Within PBE+U, kosmochlor (CrNaSi₂O₆) is found to have a total magnetic moment per atom of 0.30 Bohr magnetons per atom. In₄I₄Br (space group C2/m) was studied in r2SCAN+rVV10, where its per-atom electron population of the occupied In(5s) states equals 1.8, its barycentre of the filled part of the In 5s band referenced to the Fermi energy equals -3.36 eV, its per-atom electron population of the occupied In(5p) states equals 1.1, its per-atom electron population of the occupied I(5p) states equals 5.2, its barycentre of the filled part of the I 5p band referenced to the Fermi energy equals -2.74 eV and its per-atom electron population of the occupied Br(4p) states equals 5.3. Within DFT-r2SCAN, Sc₃P₂Se (space group Immm) is found to have a formation energy per atom of -1.83 eV atom⁻¹. HfNiCuAl (space group P63mc) was studied in DFT-r2SCAN, where its R at λ = 450 nm equals 49 %, its R at λ = 550 nm equals 46 %, its R at λ = 633 nm equals 43 % and its R at λ = 650 nm equals 41 %.